DFT results

CuFe2O4 [Cm] / r²SCAN / density: 5.43 g/cm³ / cohesive energy: 4.88 eV/atom; vs lab value: CuFe2O4 (phase not stated): density 5.42 g/cm³ (X-ray density)
LaBO3 [R-3c] / r2SCAN+rVV10 / density: 4.73 g/cm³ / energy above competing phases: 83 meV/atom / cohesive energy: 7.12 eV/atom; vs lab value: LaBO3 (high-temperature monoclinic, P21/m): density 5.06 g/cm³ (directly measured density)
Hg3PCl3 [P-3m1] / r2SCAN+rVV10 / density: 6.69 g/cm³ / energy above competing phases: 37 meV/atom / cohesive energy: 2.01 eV/atom
HfScN2 [P4/nmm], 2 + 2 superlattice / GGA-PBEsol / density: 9.285 g/cm³ / mean distance to the nearest neighbour: 2.203 Å / lattice constant a: 3.166 Å / lattice constant c: 8.974 Å / mean distance from Hf to its 6 nearest neighbours: 2.240 Å / mean distance from Sc to its 6 nearest neighbours: 2.242 Å
MgZr2Tl [P4/mmm] / r²SCAN / density: 7.78 g/cm³ / cohesive energy: 3.92 eV/atom / states at Fermi level: 0.83 per eV per atom
Sc3TiAs2 [P4/mmm] / GGA-PBE / density: 4.87 g/cm³ / energy above competing phases: 31 meV/atom / cohesive energy: 4.89 eV/atom / states at Fermi level: 1.22 per eV per atom
SbF3 [R-3] / r2SCAN+rVV10 / density: 4.54 g/cm³ / energy above competing phases: 37 meV/atom / cohesive energy: 3.84 eV/atom; vs lab value: SbF3 (Ama2): cohesive energy 352 kcal/mol (298 K); SbF3 (orthorhombic, Ama2): density 4.379 g/cm³ (294 K)
Mn3O5 [C2/m] / r2SCAN+U / density: 4.49 g/cm³ / energy above competing phases: 97 meV/atom / states at Fermi level: 0.13 per eV per atom
NaCeSe2 [R-3m] / GGA-PBE / density: 4.72 g/cm³ / energy above competing phases: -69 meV/atom / cohesive energy: 4.32 eV/atom
ScAl3N4 [Pm] / r²SCAN / density: 3.34 g/cm³ / energy above competing phases: 140 meV/atom / cohesive energy: 5.87 eV/atom
ThScSi [I4/mmm] / r²SCAN / density: 7.00 g/cm³ / energy above competing phases: 24 meV/atom / cohesive energy: 5.51 eV/atom / states at Fermi level: 0.70 per eV per atom
Ca3Ni9Zn4In2 [Cmmm] / r²SCAN / density: 6.76 g/cm³ / energy above competing phases: 25 meV/atom / cohesive energy: 3.51 eV/atom / states at Fermi level: 0.58 per eV per atom
CsAcF4 [R-3m] / vdW-DF3-opt2 / density: 5.54 g/cm³ / energy above competing phases: 23 meV/atom
Ce2PdIn8 [P4/mmm] / GGA-PBE / density: 7.83 g/cm³ / energy above competing phases: -13 meV/atom / cohesive energy: 3.25 eV/atom / states at Fermi level: 1.19 per eV per atom
AlOCl [Pmmn] / r²SCAN / density: 2.83 g/cm³ / energy above competing phases: -1 meV/atom / cohesive energy: 5.21 eV/atom; vs lab value: density 2.6 g/cm³ (powder, X-ray density, X-ray diffraction)
Rb2NaVI6 [C2/m] / r2SCAN+rVV10 / density: 4.24 g/cm³ / energy above competing phases: 17 meV/atom / cohesive energy: 2.89 eV/atom
Th2AsI2 [R-3m] / GGA-PBE / density: 7.07 g/cm³ / energy above competing phases: -48 meV/atom / cohesive energy: 4.89 eV/atom / states at Fermi level: 0.62 per eV per atom
TiPdGe [Pnma] / r²SCAN / density: 8.12 g/cm³ / energy above competing phases: -77 meV/atom / cohesive energy: 4.96 eV/atom / states at Fermi level: 0.11 per eV per atom
LiCr2F6 [Pc] / r²SCAN / density: 3.70 g/cm³ / cohesive energy: 4.53 eV/atom
SbPO4 [I41] / r2SCAN+D4 / density: 4.98 g/cm³ / energy above competing phases: 107 meV/atom; vs lab value: SbPO4 (P21/m): density 4.45 g/cm³ (X-ray density)
ZrOI2 [Immm] / r2SCAN+rVV10 / density: 5.07 g/cm³ / energy above competing phases: 170 meV/atom / cohesive energy: 4.85 eV/atom
GdPd3As2 [C2/m] / r²SCAN / density: 9.69 g/cm³ / energy above competing phases: -10 meV/atom / cohesive energy: 4.52 eV/atom / states at Fermi level: 0.44 per eV per atom
Li6PCl3 [P3m1] / GGA-PBE / density: 1.55 g/cm³ / energy above competing phases: 43 meV/atom / cohesive energy: 3.11 eV/atom
W2S3Se [Cm] / PBE+D3(BJ) / density: 8.353 g/cm³ / mean distance to the nearest neighbour: 2.430 Å
CaGa2P2 [P63/mmc] / r²SCAN / density: 3.83 g/cm³ / energy above competing phases: -34 meV/atom / cohesive energy: 3.72 eV/atom; vs lab value: density 3.853 g/cm³ (hexagonal, single crystal, 200 K, X-ray density)
YRuP [Pnma] / BEEF-vdW / density: 7.10 g/cm³ / states at Fermi level: 0.49 per eV per atom
Ag3O [P6322] / r²SCAN / density: 8.84 g/cm³ / energy above competing phases: 84 meV/atom / cohesive energy: 2.91 eV/atom / states at Fermi level: 0.15 per eV per atom
Na3ErCl6 [Pca21] / r2SCAN+rVV10 / density: 3.01 g/cm³ / energy above competing phases: 7 meV/atom
BaGe2 [P6/mmm] / r²SCAN / density: 5.52 g/cm³ / energy above competing phases: 93 meV/atom / cohesive energy: 3.80 eV/atom / states at Fermi level: 0.44 per eV per atom; vs lab value: BaGe2 (orthorhombic BaSi2 type, Pnma): density 5.14 g/cm³
ZrNF [P4/nmm] / r2SCAN+D4 / density: 5.67 g/cm³ / energy above competing phases: 98 meV/atom
CeB4C2 [I4/mmm] / GGA-PBE / density: 5.82 g/cm³ / energy above competing phases: 245 meV/atom / cohesive energy: 6.64 eV/atom / states at Fermi level: 0.45 per eV per atom
CePdSb [P63mc] / r²SCAN / density: 8.29 g/cm³ / energy above competing phases: -91 meV/atom / cohesive energy: 4.73 eV/atom / states at Fermi level: 0.07 per eV per atom